{"compound": "AlCuPdZn", "space_group": "#99", "method": "PBEsol", "volume of the conventional unit cell (Z = 1) [Å³]": 53.03}
{"compound": "Ag3Br2Cl6U", "space_group": "#12", "method": "r2SCAN+U", "volume of the conventional unit cell (Z = 2) [Å³]": 690.2, "volume per atom [Å³]": 28.76}
{"compound": "CoNi4", "space_group": "#12", "method": "PET-OMat-S (machine-learned potential)", "volume of the conventional unit cell [Å³]": 107.7, "number of atoms in the cell": 10, "volume per atom [Å³]": 10.77}
{"compound": "AlGePSr2", "space_group": "#11", "method": "PET-OMAD-S (machine-learned potential)", "volume of the conventional unit cell [Å³]": 261.4, "number of atoms in the cell": 10}